r2SCAN+rVV10 predicts that rhombohedral Mg3Al2S6 (R3, #146) has a density of 2.12 g/cm³, an energy above competing phases of 73 meV/atom and a cohesive energy of 4.30 eV/atom. r2SCAN+rVV10 predicts that glassy Al39.1Si5.3O27.8N27.8 (remark: a learned potential made the glass) has a density of 3.09 g/cm³. r²SCAN predicts that cubic SiN2 (Pa-3, #205) has a density of 4.26 g/cm³, an energy above competing phases of 375 meV/atom and a cohesive energy of 5.37 eV/atom. r2SCAN+rVV10 predicts that hexagonal Ga4Se3S (P63mc, #186) has a density of 4.78 g/cm³, an energy above competing phases of 8 meV/atom and a cohesive energy of 3.61 eV/atom.